Simulation summary

Crystal & Space group & Functional & Result \\
\hline
tetragonal Fe$_{6}$PtNi & P4/mmm & DFT (PBE) & conventional cell volume (8 atoms) 99.10 Å³ \\
cubic Mo$_{6}$Mn$_{6}$C & Fd-3m & r2SCAN meta-GGA & conventional cell volume 1385 Å³; number of formula units Z 8; volume per atom 13.32 Å³ \\
orthorhombic SrCa$_{2}$Zn$_{2}$ & Cmmm & HSE06 hybrid DFT & conventional cell volume 329.9 Å³; number of atoms in the cell 10 \\
tetragonal Sr$_{3}$PbS$_{4}$ & P4/mmm & SevenNet-0 (machine-learned potential) & conventional cell volume (8 atoms) 221.4 Å³ \\
triclinic ordered Na$_{3.5}$Li$_{0.5}$B$_{2}$O$_{5}$ & P1 & DFT (PBE) & conventional cell volume 254.6 Å³; number of atoms in the cell 22 \\
trigonal Mg$_{5}$ZnO$_{6}$ & P-3m1 & PET-MAD-S 1.6+D3(BJ) (machine-learned potential) & conventional cell volume 110.8 Å³; number of formula units Z 1; volume per atom 9.230 Å³ \\
orthorhombic CuScSnS$_{3}$ & Pnma & HSE06 hybrid DFT & conventional cell volume (24 atoms) 473.3 Å³ \\
orthorhombic Fe$_{2}$NiIr & Cmmm & r2SCAN meta-GGA & conventional cell volume (8 atoms) 99.52 Å³; volume per atom 12.44 Å³ \\